First-principles data

non-crystalline Ge14Sb16Te17Se53 by r²SCAN with HSE06's shift (remark: a learned potential made the glass) => n (λ = 1550 nm) 3.118
non-crystalline Ge20Si12As5Se63 by r²SCAN with HSE06's shift (remark: a learned potential made the glass) => n (λ = 1550 nm) 2.444